DFT results

Crystal	Symmetry	Theory	Plasma frequency ωp [eV]	Root-mean-square Fermi velocity [×10⁵ m/s]	Figure of merit ρ0λ [×10⁻¹⁶ Ω m²]	Lowest plasma frequency ωp [eV]	ωp,max [eV]	ρλ along the most favorable axis [×10⁻¹⁶ Ω m²]
monoclinic Mg8CuAg2	C2/m	r²SCAN	6.26	10.0	13.2	5.41	6.79	11.5